First-principles data

Within vdW-DF3-opt2, monoclinic InSe (indium monoselenide) (Cm, no. 8) is found to have a unit cell volume (8 atoms) of 236.9 Å³.
Within DFT-r2SCAN, Mn3Co3B2 (Pmmm) is found to have a volume of the unit cell (Z = 2) of 161.8 Å³ and a volume per atom of 10.11 Å³.
Cs3Rb2CuBiSb (R3m) was studied in DFT-r2SCAN, where its unit cell volume (hexagonal axes) equals 1040 Å³ and its number of formula units Z equals 3.
Within MACE-MPA-0 (machine-learned potential), MgGeZn2S2O2 (Pmm2) is found to have a volume of the unit cell of 150.7 Å³, a number of formula units Z of 1 and a volume per atom of 18.84 Å³.